DFT results

Calculations on Sn2GeSiO8 in I-4 with DFT (PBEsol) yield a unit cell volume of 246.4 Å³ and a number of atoms in the cell of 24.

Calculations on Ag2AuCu5 in Imma with MACE-MPA-0 (machine-learned potential) yield a unit cell volume (Z = 4) of 459.0 Å³ and a volume per atom of 14.34 Å³.

With r2SCAN meta-GGA, we obtain for AgTlGeH$_6$ in P312, No. 149 a unit cell volume of 114.7 Å³ and a number of formula units Z of 1.

Calculations on NiRu3Co2 in Amm2 with PET-OMat-S (machine-learned potential) yield a unit cell volume (Z = 2) of 147.9 Å³.

Calculations on AuSb2P in Pmm2 with r2SCAN meta-GGA yield a unit cell volume of 92.16 Å³ and a number of formula units Z of 1.

With CHGNet 0.3.0+D3(BJ) (machine-learned potential), we obtain for Sc3VO4Br4 in Fmm2 a unit cell volume of 968.9 Å³ and a number of atoms in the cell of 48.

Calculations on Tb$_3$Si$_2$S$_8$I in C2/c, No. 15 with r2SCAN meta-GGA yield a unit cell volume of 1266 Å³ and a number of formula units Z of 4.

With MACE-MPA-0+D3(BJ) (machine-learned potential), we obtain for MgIn$_2$SnAs$_4$ in I$\bar{4}$2m, No. 121 a unit cell volume of 449.4 Å³ and a number of atoms in the cell of 16.

With DFT (PBEsol), we obtain for ZnHg$_4$S$_2$Se$_3$ in F222, No. 22 (remark: doubtful: it relaxed to a cell whose proportions differ from the given one's by over 8%) a unit cell volume of 1044 Å³, a number of formula units Z of 4 and a volume per atom of 26.09 Å³.

Calculations on L21 MnFe$_2$Ga with DFT-LDA (remark: not the ground state) yield a unit cell volume (16 atoms) of 171.1 Å³.

Calculations on Hg5S2Te3 in I-4m2 with r2SCAN meta-GGA yield a unit cell volume of 632.8 Å³, a number of atoms in the cell of 20 and a volume per atom of 31.64 Å³.

Calculations on TiNbCo$_4$ in R3m, No. 160 with r2SCAN meta-GGA (remark: doubtful) yield a unit cell volume (hexagonal axes) of 912.2 Å³ and a number of atoms in the cell of 72.

Calculations on ScGa3Al2P6 in P3m1 with DFT (PBE) yield a unit cell volume (Z = 1) of 261.6 Å³.

Calculations on ilmenite-type MgGeO$_3$ with DFT (PBEsol) yield a unit cell volume (hexagonal axes, 30 atoms) of 293.7 Å³.

Calculations on Li4Zr2Se3S3 in Cm with DFT (PBEsol) yield a unit cell volume (24 atoms) of 493.0 Å³ and a volume per atom of 20.54 Å³.

Calculations on SiWO$_5$ in Amm2, No. 38 with PET-OMat-S (machine-learned potential) yield a unit cell volume (14 atoms) of 167.5 Å³.